First-principles data

Ag3MgF6 in P2_1/c, #14 was studied in r2SCAN, where its C11 equals 94.9 GPa, its C12 equals 74.5 GPa, its C13 equals 60.5 GPa, its C22 equals 111 GPa, its C23 equals 56.6 GPa and its C33 equals 85.7 GPa.
Within r2SCAN, AgGa2Al3 in C2/m, #12 is found to have a C11 of 84.8 GPa, a C12 of 59.3 GPa, a C13 of 90.9 GPa, a C22 of 88.1 GPa, a C23 of 91.9 GPa and a C33 of 94.9 GPa.
Within r2SCAN+U, Ni2(O3)(SO4) in Pmn2_1, #31 is found to have a C44 of 49.4 GPa, a C55 of 17.5 GPa and a C66 of 54.2 GPa.
CrTiVSe4 in Cm, #8 was studied in r2SCAN, where its C46 equals 5.7 GPa.
Within r2SCAN+rVV10, C15H9BrN2O in P-1 is found to have a C44 of 13.3 GPa, a C55 of 10.6 GPa, a C66 of 6.7 GPa, a C14 of 2.5 GPa, a C15 of 2.2 GPa and a C16 of 3.3 GPa.
Cu2ZnO4 in I4_1/a, #88 was studied in r2SCAN, where its C11 equals 203 GPa, its C12 equals 109 GPa, its C13 equals 168 GPa, its C33 equals 274 GPa, its C44 equals 74.1 GPa and its C66 equals 34.9 GPa.
LaNiZn in C2/m, #12 was studied in r2SCAN, where its C11 equals 77.8 GPa, its C12 equals 67.6 GPa, its C13 equals 53.1 GPa, its C22 equals 106 GPa, its C23 equals 69.7 GPa and its C33 equals 96.8 GPa.
Within r2SCAN, YMg5Pd6 in P2/m, #10 is found to have a C44 of 46.7 GPa, a C55 of 4.5 GPa, a C66 of 51.0 GPa, a C15 of -0.4 GPa, a C25 of 0.8 GPa and a C35 of -0.3 GPa.